Computed values

BiGa<sub>2</sub>Te<sub>4</sub> [P4/nnc]
functional: HSE06 with spin-orbit coupling where it matters, at 300 K
HSE06 hole DOS mass: 1.14 mₑ

AlSi<sub>3</sub>C<sub>3</sub>N [R3m]
functional: HSE06 with spin-orbit coupling where it matters, at 300 K
HSE06 hole DOS mass: 2.63 mₑ